Simulation summary

Interstitial Ga in gallium(III) sulfide (Ga2S3) (Imm2, no. 44) was studied in DD-RSH-CAM, where its charge-state transition level (+1/+3) referenced to the VBM equals 1.51 eV, its charge-state transition level (+1/+3) under the CBM equals 1.64 eV, its charge-state transition level (-1/+1) referenced to the VBM equals 2.39 eV, its charge-state transition level (-1/+1) under the CBM equals 0.76 eV, its charge-state transition level (-3/-1) referenced to the VBM equals 2.87 eV and its charge-state transition level (-3/-1) under the CBM equals 0.28 eV.
the Ca-Zn-Al compound Ca2Zn2Al3 (C2/m, no. 12) was studied in r2SCAN meta-GGA, where its avg. Bader charge (Ca) equals 1.31 e, its avg. Bader charge (Zn) equals -1.20 e and its avg. Bader charge (Al) equals -0.07 e.
the barium germanide Ba5Ge4 (C2/m, no. 12) was studied in r2SCAN meta-GGA, where its absorption cross section per particle volume (C_abs/V) for a small sphere immersed in water, 400 to 700 nm equals 15 μm²/μm³ and its absorption cross section per particle volume (C_abs/V) for a small sphere immersed in water, 700 to 1350 nm equals 4.2 μm²/μm³.
the iron platinum tin oxide FePtSnO6 (P42nm, no. 102) was studied in r2SCAN+U, where its D(E_F) equals 0.24 per eV per atom.
the Pt-Cu-Al compound PtCuAl (Imm2, no. 44) was studied in DFT (PBEsol), where its softest optical mode frequency at q = 0 (negative if unstable) equals 124.2 cm-1, its EPC constant λ equals 0.297 and its electronic MFP λ_e (T = 300 K) equals 14.66 nm.
a film of DyH2(110) [Fm-3m] on GeTe(11-20) [R3m] was studied in r2SCAN+rVV10, where its minimum atom–atom distance between film and substrate equals 2.78 Å and its interface dipole equals -2.51 eV.
Within r2SCAN+rVV10, a film of BaS(100) [Fm-3m] on BaHBr(001) [P4/nmm] is found to have a work of interfacial separation of 0.506 J/m², a minimum atom–atom distance between film and substrate of 3.16 Å and an interface dipole of -1.04 eV.
Within r2SCAN+rVV10, the bismuth mercury iodide BiHgI (C2/m, no. 12) is found to have a number of electrons in occupied 5p states per I atom of 5.5 and a mean energy of the filled iodine 5p states measured from the valence band edge of -2.46 eV.
Within a dielectric-dependent hybrid + SOC, the LaGaO3/LaAlO3 heterojunction on LaAlO3(001) is found to have a valence band discontinuity ΔE_v (positive if higher in LaGaO3) of 0.139 eV, a calculated band gap of LaGaO3 of 5.348 eV and a calculated band gap of LaAlO3 of 5.680 eV.
Within r2SCAN meta-GGA, a neutral Sb vacancy (site 5 of 7) in In2Al6AsSb7 (P3m1, no. 156) (48-atom cell) (remark: doubtful) is found to have a total spin magnetic moment of the cell of 1 Bohr magnetons and a largest on-site spin moment of 0.143 Bohr magnetons.
Within r2SCAN meta-GGA, Zr10GeBi6 (P-31m, no. 162) is found to have an avg. Bader charge (Zr) of 1.06 e, an avg. Bader charge (Ge) of -1.69 e and an avg. Bader charge (Bi) of -1.49 e.
the radium americium sulfide Ra2AmS6 (P42/nmc, no. 137) was studied in r2SCAN+rVV10, where its nearest-neighbour S–S distance equals 2.06 Å, its Am–S nearest-neighbor distance equals 2.77 Å and its Ra–S nearest-neighbor distance equals 3.30 Å.
A K atom occupying a Ba lattice site in sanbornite (barium disilicate) (in the growth that favours it most) was studied in r2SCAN with HSE06 band edges (remark: further charges may be stable), where its formation energy at the VBM for charge state 0 equals 1.58 eV and its formation energy at the VBM for charge state -1 equals 3.40 eV.
the iron niobium telluride FeNbTe2 (P21/c, no. 14) was studied in r2SCAN+rVV10, where its incompressibility equals 36 GPa.
Within r2SCAN with HSE06 band edges, interstitial Sb in MgSb2O4 (P42/mbc, no. 135) (in the growth that favours it most) (remark: further charges may be stable) is found to have a formation energy at the VBM for charge state +3 of -1.42 eV, a formation energy at the VBM for charge state +2 of 0.31 eV, a formation energy at the VBM for charge state +1 of 2.11 eV, a formation energy at the VBM for charge state 0 of 4.29 eV and a formation energy at the VBM for charge state -1 of 6.94 eV.
Within r2SCAN+rVV10, the cadmium thallium antimonide Cd3Tl2Sb3 (C2/m, no. 12) is found to have a ratio of bulk to shear moduli (K/G) of 3.00, a longitudinal wave velocity of 2.81 km/s, a transverse wave speed c_T of 1.35 km/s, a mean sound velocity v_m of 1.52 km/s, a characteristic Debye temperature Θ of 147 K and an amorphous limit of the lattice thermal conductivity of 0.32 W m-1 K-1.
the cesium gold telluride CsAuTe (Pmma, no. 51) was studied in HSE06 hybrid DFT, where its calculated minimum direct band gap equals 1.78 eV, its calculated band gap with SOC equals 1.65 eV and its calculated minimum direct band gap with spin-orbit coupling equals 1.65 eV.
Within r2SCAN+D3(BJ), HfSnS2Se2 (Cm, no. 8) is found to have a softest optical mode frequency at q = 0 (negative if unstable) of 42.63 cm-1.
the Y-Sc-Au-In compound YSc2Au4In (R-3m, no. 166) was studied in r2SCAN meta-GGA, where its number of electrons in occupied 4d states per Y atom equals 2.2, its occupied Y 4d band center relative to the Fermi level equals -2.91 eV, its number of electrons in occupied 3d states per Sc atom equals 1.9, its occupied Sc 3d band center relative to the Fermi level equals -2.48 eV, its number of electrons in occupied 5d states per Au atom equals 9.6 and its occupied Au 5d band center relative to the Fermi level equals -5.23 eV.
Within r2SCAN+U, the potassium sodium uranium bromide K2NaUBr6 (P21/c, no. 14) is found to have a μ_0M of 0.10 T.
the Ti-Co-Ni-Cu compound TiCoNiCu (P4mm, no. 99) was studied in OFR2, where its N(E) within ~0.2 eV of E_F equals 0.374 states/eV per atom, its Fermi velocity averaged over the Fermi surface equals 3.124 10⁵ m/s, its spin polarization ratio near the Fermi energy equals -11.69 % and its largest on-site spin moment equals 0.763 Bohr magnetons.
the lanthanum mercury bromide La7HgBr12 (R-3, no. 148) was studied in HSE06 hybrid DFT, where its calculated minimum direct band gap equals 0.18 eV and its calculated band gap with SOC equals 0.13 eV.
Within BEEF-vdW, magnesium plumbide (Mg2Pb) (Fm-3m, no. 225) is found to have an isotropic modulus of rigidity of 21.3 GPa, a tensile modulus (isotropic) of 52.3 GPa, a ν (polycrystalline) of 0.228, an elastic tensor component C11 of 52.6 GPa, an elastic tensor component C12 of 21.8 GPa and an elastic tensor component C13 of 21.8 GPa. In the lab, it shows a shear modulus of 28.3 GPa, a Young's modulus of 68.2 GPa, a Poisson's ratio of 0.21, a C11 of 71.7 GPa and a C12 of 22.1 GPa.
Within WC, the Ba-Mg-Ag-Al compound BaMgAg2Al (I-4m2, no. 119) is found to have a N(E) within ~0.2 eV of E_F of 0.564 states/eV per atom.